formula  space group  functional  result
PdCrSbO₆  P4₂nm  r2SCAN+U  dNN(Cr–O) 1.96 angstrom; dNN(Sb–O) 1.98 angstrom; dNN(Pd–O) 1.99 angstrom
Na6AgF12  R-3  DFT (r2SCAN)  F–F nearest-neighbor distance 1.99 angstrom; dNN(Ag–F) 2.07 angstrom; dNN(Na–F) 2.24 angstrom
V₂CrGa  P4₂/mmc  DFT (r2SCAN)  V–V nearest-neighbor distance 2.33 angstrom; Cr–Cr nearest-neighbor distance 2.42 angstrom; dNN(V–Ga) 2.67 angstrom
C₁₅H₉F₉Sn  P1̄  r2SCAN+rVV10  dNN(C–H) 1.09 angstrom; dNN(C–F) 1.33 angstrom; C–C nearest-neighbor distance 1.38 angstrom; dNN(Sn–C) 2.14 angstrom
Ca₂Pd₂Ag  C2/c  DFT (r2SCAN)  Pd–Pd nearest-neighbor distance 2.68 angstrom; dNN(Pd–Ag) 2.72 angstrom; dNN(Ca–Pd) 2.96 angstrom
Sr3In2Sn4  C2/m  DFT (r2SCAN)  Sn–Sn nearest-neighbor distance 2.79 angstrom; dNN(In–Sn) 2.93 angstrom; dNN(Sr–Sn) 3.38 angstrom
Cu₃SbS₂  C2/m  DFT (r2SCAN)  dNN(Cu–S) 2.22 angstrom; dNN(Cu–Sb) 2.56 angstrom
La₈In  C2/m  DFT (r2SCAN)  La–La nearest-neighbor distance 3.34 angstrom; dNN(La–In) 3.48 angstrom